Calculated properties

La2(HPO3)3·H2O [C2/c], (001) surface, ending in H over O; r²SCAN; occupied surface-state energy referenced to the valence band top: 0.15 eV; tensile surface stress τ averaged over in-plane directions: 0.4 N/m
BaSnS₂(100) surface [P2₁/c, no. 14], outermost layer S, subsurface Sn and S; r2SCAN+rVV10; occupied surface-state energy referenced to the valence band top: 0.61 eV; tensile surface stress τ averaged over in-plane directions: 0.2 N/m
calcium gluconate(101) surface [C2, no. 5], outermost layer H (out of HO₂), subsurface O, H, 2 H, 2 O (out of HO₂) and H; r2SCAN+rVV10; occupied surface-state energy referenced to the valence band top: 0.72 eV; energy of the lowest unoccupied surface state below the CBM: 0.18 eV; tensile surface stress τ averaged over in-plane directions: 0.2 N/m
Cs2NaInF6 [Fm-3m], (110) surface, ending in 2 F over Cs2NaInF2; r²SCAN; occupied surface-state energy referenced to the valence band top: 0.78 eV; tensile surface stress τ averaged over in-plane directions: 0.0 N/m